DFT results

Calculations on Ta5Fe (space group P4/mmm) with LDA yield a magnetic moment per formula unit of 0.33 μB.